TaIrAl (P-62m) by PBEsol => unit cell volume (9 atoms) 138.2 Å³
Li2B4O7 (I41cd) by SCAN => cell volume V 923.5 Å³, number of atoms in the cell 104, volume per atom 8.880 Å³
Sr4Pt3Ag (Pmm2) by r2SCAN => unit cell volume 218.9 Å³, number of atoms in the cell 8, volume per atom 27.36 Å³
In6AlAs6Bi (R3m) by PBEsol => unit-cell volume (hexagonal axes) 1203 Å³, number of atoms in the cell 42
V6MnGa (Pm-3) by r2SCAN => cell volume (Z = 1) 105.5 Å³
Li3N (Pm-3m) by r2SCAN => unit-cell volume (Z = 1) 57.75 Å³
Sn2PbSi (R3m) by rSCAN => unit cell volume (hexagonal axes) 395.8 Å³, number of atoms in the cell 12
Ba2Lu2Ag2SeS5 (Cm) by PBEsol => volume of the unit cell 564.8 Å³, number of atoms in the cell 24
delta-AuSn by PBEsol => cell volume (Z = 2) 90.22 Å³, volume per atom 22.55 Å³
Mn3FeIr6 (Pmma) by r2SCAN => unit cell volume (20 atoms) 273.8 Å³, volume per atom 13.69 Å³
BaSb2Al2O7 (R32) by r2SCAN => volume of the unit cell (hexagonal axes, Z = 3) 619.5 Å³
Cd2SnGePSb3 (P1) by PBEsol => conventional cell volume 241.0 Å³, number of formula units Z 1
Zr3SiO8 (I-42m) by MS0 => unit cell volume (24 atoms) 258.6 Å³
Ag2RuVO6 (R-3) by r2SCAN+U => volume of the conventional unit cell (hexagonal axes, 60 atoms) 737.4 Å³
Zr2Rh2Au (P4/mbm) by r2SCAN+SOC => volume of the conventional unit cell (10 atoms) 178.8 Å³
MoCuSi2 (C2/m) by r2SCAN => cell volume (144 atoms) 1862 Å³, volume per atom 12.93 Å³
Ni2CoCl6 (P-31m) by PBE => cell volume 215.6 Å³, number of atoms in the cell 9, volume per atom 23.96 Å³
Sn2(AsO4)(PO4)(OH)2·2H2O (P1) by r2SCAN => conventional cell volume (Z = 1) 248.4 Å³
AgAlS2 (P3m1) by r2SCAN => cell volume V (4 atoms) 73.40 Å³
orthorhombic BaZn2As2 by rVV10 => volume of the unit cell (Z = 4) 484.0 Å³
Ir3Au (R-3m) by SevenNet-0 (machine-learned potential) => unit cell volume (hexagonal axes, 12 atoms) 184.8 Å³, volume per atom 15.40 Å³
ZrPt2S3Se3 (P3m1) by r2SCAN+D3(BJ) => volume of the unit cell 188.9 Å³, number of formula units Z 1
Ag3CuI4 (P-43m) by PBE => cell volume V (Z = 1) 272.8 Å³
MgAl2GeN4 (Pmn21) by r2SCAN => volume of the unit cell (16 atoms) 176.6 Å³